First-principles data

1. 2H-WSe₂: r2SCAN+rVV10 (remark: the highest polar mode's) TO phonon wavenumber at the Brillouin zone centre 309 cm-1